Ca2PdAu6 (space group #164) / r²SCAN / C_abs/V of a small sphere in water (400–700 nm): 22 μm²/μm³ / C_abs/V of a small sphere in water (700–1350 nm): 5.6 μm²/μm³
RhSe4 (space group #14) / r2SCAN+rVV10 / C_abs/V of a small sphere in water (400–700 nm): 10 μm²/μm³ / C_abs/V of a small sphere in water (700–1350 nm): 3.9 μm²/μm³
Pd7SnBi2As2 (space group I4/mmm) / r²SCAN / C_abs/V of a small sphere in water (400–700 nm): 16 μm²/μm³ / C_abs/V of a small sphere in water (700–1350 nm): 3.3 μm²/μm³
tricopper silicide (space group #25) / r²SCAN / C_abs/V of a small sphere in water (400–700 nm): 17 μm²/μm³ / C_abs/V of a small sphere in water (700–1350 nm): 3.8 μm²/μm³
LaYAuZn (space group #216) / r²SCAN / C_abs/V of a small sphere in water (400–700 nm): 24 μm²/μm³ / C_abs/V of a small sphere in water (700–1350 nm): 6.6 μm²/μm³
CaMgRhGe2 (space group #119) / r²SCAN / C_abs/V of a small sphere in water (400–700 nm): 19 μm²/μm³ / C_abs/V of a small sphere in water (700–1350 nm): 9.7 μm²/μm³
CuS (space group P63mc) / r²SCAN / C_abs/V of a small sphere in water (400–700 nm): 55 μm²/μm³ / C_abs/V of a small sphere in water (700–1350 nm): 4.3 μm²/μm³
Ca3Cu3Ga8 (space group #12) / r²SCAN / C_abs/V of a small sphere in water (400–700 nm): 15 μm²/μm³ / C_abs/V of a small sphere in water (700–1350 nm): 3.4 μm²/μm³
CrMn2ZnN (space group #123) / r²SCAN / C_abs/V of a small sphere in water (400–700 nm): 16 μm²/μm³ / C_abs/V of a small sphere in water (700–1350 nm): 4.8 μm²/μm³
MgSnN (space group #12) / r2SCAN+rVV10 / C_abs/V of a small sphere in water (400–700 nm): 37 μm²/μm³ / C_abs/V of a small sphere in water (700–1350 nm): 6.0 μm²/μm³
Ni6Zn2Ge (space group P-62m) / r²SCAN / C_abs/V of a small sphere in water (400–700 nm): 23 μm²/μm³ / C_abs/V of a small sphere in water (700–1350 nm): 5.3 μm²/μm³
SrAgAl3 (space group #63) / r²SCAN / C_abs/V of a small sphere in water (400–700 nm): 16 μm²/μm³ / C_abs/V of a small sphere in water (700–1350 nm): 6.3 μm²/μm³
Ca2Pt2In3Ga (space group #8) / r²SCAN / C_abs/V of a small sphere in water (400–700 nm): 18 μm²/μm³ / C_abs/V of a small sphere in water (700–1350 nm): 6.1 μm²/μm³
V2MoZn (space group #123) / r²SCAN / C_abs/V of a small sphere in water (400–700 nm): 9.9 μm²/μm³ / C_abs/V of a small sphere in water (700–1350 nm): 2.8 μm²/μm³
Ti4C3N (space group #221) / r²SCAN / C_abs/V of a small sphere in water (400–700 nm): 11 μm²/μm³ / C_abs/V of a small sphere in water (700–1350 nm): 9.1 μm²/μm³
La3MgIn12 (space group P4/mmm) / r²SCAN / C_abs/V of a small sphere in water (400–700 nm): 12 μm²/μm³ / C_abs/V of a small sphere in water (700–1350 nm): 2.5 μm²/μm³
Nb2Pd4Au3 (space group #12) / r²SCAN / C_abs/V of a small sphere in water (400–700 nm): 8.9 μm²/μm³ / C_abs/V of a small sphere in water (700–1350 nm): 3.5 μm²/μm³
NaAg2 (space group #227) / r²SCAN / C_abs/V of a small sphere in water (400–700 nm): 43 μm²/μm³ / C_abs/V of a small sphere in water (700–1350 nm): 2.5 μm²/μm³
ScHfAl (space group #194) / r²SCAN / C_abs/V of a small sphere in water (400–700 nm): 16 μm²/μm³ / C_abs/V of a small sphere in water (700–1350 nm): 5.7 μm²/μm³
Sr2Pt2Al (space group #15) / r²SCAN / C_abs/V of a small sphere in water (400–700 nm): 26 μm²/μm³ / C_abs/V of a small sphere in water (700–1350 nm): 4.7 μm²/μm³
La2RhPdZn (space group #11) / r²SCAN / C_abs/V of a small sphere in water (400–700 nm): 15 μm²/μm³ / C_abs/V of a small sphere in water (700–1350 nm): 6.2 μm²/μm³
ScRuPdAl (space group #99) / r²SCAN / C_abs/V of a small sphere in water (400–700 nm): 17 μm²/μm³ / C_abs/V of a small sphere in water (700–1350 nm): 4.9 μm²/μm³
IrCu2Zn6 (space group P-3m1) / r²SCAN / C_abs/V of a small sphere in water (400–700 nm): 16 μm²/μm³ / C_abs/V of a small sphere in water (700–1350 nm): 4.3 μm²/μm³
Sr2Pt3Ga4Ge (space group #115) / r²SCAN / C_abs/V of a small sphere in water (400–700 nm): 24 μm²/μm³ / C_abs/V of a small sphere in water (700–1350 nm): 4.2 μm²/μm³
La8SiSe4S3 (space group R-3m) / r2SCAN+rVV10 / C_abs/V of a small sphere in water (400–700 nm): 22 μm²/μm³ / C_abs/V of a small sphere in water (700–1350 nm): 22 μm²/μm³
Ca2Pd6SiB (space group #166) / r²SCAN / C_abs/V of a small sphere in water (400–700 nm): 21 μm²/μm³ / C_abs/V of a small sphere in water (700–1350 nm): 8.2 μm²/μm³
Ca2Rh4ZnGa3 (space group #115) / r²SCAN / C_abs/V of a small sphere in water (400–700 nm): 21 μm²/μm³ / C_abs/V of a small sphere in water (700–1350 nm): 5.2 μm²/μm³
HfRh2 (space group #65) / r²SCAN / C_abs/V of a small sphere in water (400–700 nm): 11 μm²/μm³ / C_abs/V of a small sphere in water (700–1350 nm): 5.0 μm²/μm³
Fe2IrAl (space group #216) / r²SCAN / C_abs/V of a small sphere in water (400–700 nm): 14 μm²/μm³ / C_abs/V of a small sphere in water (700–1350 nm): 5.5 μm²/μm³
La5Y2In (space group #42) / r²SCAN / C_abs/V of a small sphere in water (400–700 nm): 17 μm²/μm³ / C_abs/V of a small sphere in water (700–1350 nm): 3.9 μm²/μm³
La2Cu2Al (space group #127) / r²SCAN / C_abs/V of a small sphere in water (400–700 nm): 18 μm²/μm³ / C_abs/V of a small sphere in water (700–1350 nm): 5.6 μm²/μm³
La6Ag5 (space group #71) / r²SCAN / C_abs/V of a small sphere in water (400–700 nm): 28 μm²/μm³ / C_abs/V of a small sphere in water (700–1350 nm): 7.2 μm²/μm³